formula  symmetry  case  method  remark  result
ordered SnTe₀.₅S₁.₅  C2/m, no. 12  V_Sn, site 4i at 0.25 0 0.5  r2SCAN+rVV10 with HSE06 band edges  -  ZPL position for hole capture by a center of charge +1 0.60 eV; lattice relaxation energy for hole capture by the +1 charge state 0.59 eV; mean phonon energy ħω for hole capture at q = +1 16 meV; lower-bound Huang-Rhys factor for capture of a hole by the defect with charge +1 38.1; classical hole capture barrier from the configuration coordinate diagram (initial charge +1) 0.00 eV
K1 Na1 Nd1 O5 Ta1  P4/nmm, no. 129  F_O, site 8j at 0.02 0.02 0.67  r2SCAN with HSE06 band edges  further charges may be stable  ZPL position for hole capture by a center of charge 0 4.38 eV; lattice relaxation energy for hole capture by the 0 charge state 1.36 eV; mean phonon energy ħω for hole capture at q = 0 71 meV; lower-bound Huang-Rhys factor for capture of a hole by the defect with charge 0 19.3; classical hole capture barrier from the configuration coordinate diagram (initial charge 0) 1.68 eV; peak emission energy Eem for hole capture at charge 0 (if radiative) 3.02 eV
As1 Cd2 Na3 O6  C2/m, no. 12  Li_Cd  r2SCAN with HSE06 band edges  further charges may be stable  ZPL (e⁻ capture at q = 0) 1.82 eV; Franck-Condon shift dFC for capture of an electron by a center of charge 0 1.03 eV; average vibrational quantum for electron capture by a centre of charge 0 55 meV; lower-bound Huang-Rhys factor for capture of an electron by the defect with charge 0 18.7; classical energy barrier to non-radiative electron capture by the defect in charge state 0 0.15 eV; emission peak energy for radiative electron capture in charge state 0 0.79 eV
SF6  C2/m  F vacancy, site 4i at 0.07 0 0.29  r2SCAN+rVV10 with HSE06 band edges  -  ZPL (e⁻ capture at q = +1) 6.00 eV; Franck-Condon shift dFC for capture of an electron by a center of charge +1 2.44 eV; average vibrational quantum for electron capture by a centre of charge +1 86 meV; lower-bound Huang-Rhys factor for capture of an electron by the defect with charge +1 28.4; classical energy barrier to non-radiative electron capture by the defect in charge state +1 1.30 eV; emission peak energy for radiative electron capture in charge state +1 3.56 eV